With r2SCAN with HSE06 band edges, we obtain for a C substitutional on O (C(O)) in triclinic Pb2B2O5 (P1, no. 1) (position 1a, x/a = 0.9, y/b = 0.43, z/c = 0.41) (remark: further charges may be stable) a transition level (0/-2) above E_v of 2.48 eV and a transition level (0/-2) below E_c of 1.28 eV.

With DFT (r2SCAN), we obtain for monoclinic In6O8(O2) (P2_1/c, no. 14) a mass density of 7.07 g/cm³, an energy relative to competing phases of 93 meV atom⁻¹ and an E_coh per atom of 4.32 eV atom⁻¹.